Calculated properties

Formula	Space group	Method	Result
Co2RuGa3	P4/mmm	r²SCAN	unit-cell volume 74.16 Å³; number of atoms in the cell 6
CF$_4$ phase II	-	rev-vdW-DF2	unit-cell volume (20 atoms) 268.6 Å³
Si$_6$C$_5$Ge	P3m1	r2SCAN+rVV10	unit-cell volume (Z = 1) 148.3 Å³; volume per atom 12.36 Å³
HgCd$_3$Se$_4$	P$\bar{4}$m2	r2SCAN+rVV10	unit-cell volume 228.4 Å³; number of formula units Z 1
Ti4CrN4	I4/m	r²SCAN	unit-cell volume 184.2 Å³; number of formula units Z 2
PbBiGaTe$_4$	I$\bar{4}$m2	PET-MAD-S 1.6 (machine-learned potential)	unit-cell volume 485.6 Å³; number of formula units Z 2; volume per atom 34.68 Å³
PdIn	Pm$\bar{3}$m	GGA-PBEsol	unit-cell volume 34.21 Å³; number of atoms in the cell 2
SmScSeS$_2$	Pna2$_1$	r²SCAN	unit-cell volume (20 atoms) 455.6 Å³
HfMnRhCo	F$\bar{4}$3m	PET-OMat-S (machine-learned potential)	unit-cell volume (16 atoms) 238.3 Å³
eitelite Na$_2$Mg(CO$_3$)$_2$	-	HSE06+D3	unit-cell volume (hexagonal axes, 33 atoms) 334.6 Å³
Zr$_3$Ir$_2$In$_3$	P$\bar{6}$2m	r²SCAN	unit-cell volume 161.3 Å³; number of formula units Z 1
NaLiRu$_2$Se$_6$	C2	GGA-PBEsol	unit-cell volume 413.0 Å³; number of formula units Z 2
BeZn$_2$Te$_3$	P3m1	LDA+U	unit-cell volume 151.3 Å³; number of formula units Z 1
Sc(O$_2$)(PO$_4$)	P2$_1$/c	r²SCAN	unit-cell volume (32 atoms) 542.4 Å³; volume per atom 16.95 Å³
HgIn$_2$SnP$_4$	I$\bar{4}$2m	HSE06+D3	unit-cell volume 392.5 Å³; number of formula units Z 2
Eu3InO	Pm-3m	r²SCAN	unit-cell volume (5 atoms) 128.0 Å³
Ge$_2$Si	I4/mmm	PET-OMat-S (machine-learned potential)	unit-cell volume 116.5 Å³; number of formula units Z 2
rock-salt LaS	Fm-3m	SevenNet-l3i5 (machine-learned potential)	unit-cell volume (Z = 4) 203.2 Å³
MgCoSi	Pnma	r²SCAN	unit-cell volume 164.4 Å³; number of atoms in the cell 12
YTa3Al8	R3m	r2SCAN+SOC	unit-cell volume (hexagonal axes, Z = 3) 598.4 Å³; volume per atom 16.62 Å³
GaN	-	DFT-LDA	unit-cell volume 44.20 Å³; number of formula units Z 2
Ga$_3$AsSe$_3$	Cm	r2SCAN+rVV10	unit-cell volume (14 atoms) 337.3 Å³; volume per atom 24.09 Å³
Ti$_2$CO	C2/m	r²SCAN	unit-cell volume 398.8 Å³; number of formula units Z 10
MgZnSSe	P3m1	MACE-MPA-0 (machine-learned potential)	unit-cell volume 94.15 Å³; number of formula units Z 1